First-principles data

| Compound | Space group | Case | Method | Result |
|---|---|---|---|---|
| CH6F6N3As | #166 | using the CH6F6N3P cell parameters | HSE06+D3 | mean distance to the nearest neighbour 1.326 Å; mean distance from the As site to its 6 nearest neighbours 1.739 Å |
| Zr4N3 | #166 | using the Ti4N3 cell parameters | DFT (r2SCAN) | mean distance to the nearest neighbour 2.119 Å; mean distance from the Zr site to its first shell of neighbours 2.124 Å |
| Sc2Pt2Ga3Al | Cm | (010) surface, 10.5 Å film | DFT (r2SCAN) | mean distance to the nearest neighbour 2.587 Å; distance between the film's outermost nuclei 8.685 Å; shortest distance between two atoms 2.489 Å |
| PdZn8 | I4/mmm | (100) surface, 8.1 Å film | DFT (r2SCAN) | mean distance to the nearest neighbour 2.612 Å; distance between the film's outermost nuclei 6.803 Å; shortest distance between two atoms 2.577 Å |
| In3Al2P2As3 | #160 | (0001)-plane biaxial strain: +1%, cell clamped out of plane | hybrid DFT (HSE06) | mean distance to the nearest neighbour 2.512 Å; shortest distance from In to its first shell of neighbours 2.560 Å; longest distance from In to its first shell of neighbours 2.641 Å |
| Sr2Au3Ag4 | #69 | uniaxial strain ∥ [001]: +1.5%, transverse dimensions constant | DFT (r2SCAN) | mean distance to the nearest neighbour 2.892 Å; shortest distance from Sr to its first shell of neighbours 3.281 Å; longest distance from Sr to its first shell of neighbours 3.850 Å |
| Ga2Al2BAs5 | #160 | (10-10)-plane biaxial strain: +1.5%, cell clamped out of plane | DFT (r2SCAN) | mean distance to the nearest neighbour 2.350 Å; shortest distance from As to its first shell of neighbours 2.081 Å; longest distance from As to its first shell of neighbours 2.503 Å |
| ordered Ta0.1Nb0.9 | #123 | (1 0 1) surface plane, 9.6 Å thick film | DFT (r2SCAN) | mean distance to the nearest neighbour 2.736 Å; distance between the film's outermost nuclei 8.645 Å; shortest distance between two atoms 2.665 Å |